Calculated properties

At the PBEsol level, CdHgSSe in Pmm2 shows a unit cell volume of 106.8 Å³ and a number of atoms in the cell of 4.

At the r2SCAN level, Ni3In4Sn in No. 99 shows a volume of the unit cell (8 atoms) of 145.3 Å³.

At the r2SCAN level, Mg2La3Zn in Cmmm shows a unit cell volume (Z = 2) of 355.4 Å³ and a volume per atom of 29.61 Å³.

According to r2SCAN, CdSO3 in No. 11 has a volume of the unit cell of 125.4 Å³, a number of formula units Z of 2 and a volume per atom of 12.54 Å³.

According to r2SCAN+D4+SOC, Cs3InP2 in No. 72 has a unit cell volume of 907.6 Å³ and a number of formula units Z of 4.

At the MACE-MPA-0 (machine-learned potential) level, Sc8In2AlGa in No. 44 shows a unit cell volume of 533.3 Å³ and a number of formula units Z of 2.

According to PBEsol, TiTaWAl9 in Fmm2 has a cell volume V (Z = 4) of 734.4 Å³ and a volume per atom of 15.30 Å³.

According to PET-MAD-S 1.6 (machine-learned potential), Nb3Ru4Al in R-3m has a volume of the unit cell (hexagonal axes) of 369.3 Å³ and a number of formula units Z of 3.

At the PBEsol level, PdAg in No. 59 shows a conventional cell volume of 62.10 Å³ and a number of formula units Z of 2.

At the r2SCAN level, HfTiVN3 in P3m1 shows a cell volume (Z = 1) of 59.76 Å³ and a volume per atom of 9.960 Å³.

According to SCAN, Cs2NaTaSe4 in I-42m has a unit cell volume (16 atoms) of 561.5 Å³.

At the PBEsol+D3 level, rutile ZnF2 in No. 136 shows a volume of the conventional unit cell of 68.80 Å³, a number of formula units Z of 2 and a volume per atom of 11.47 Å³.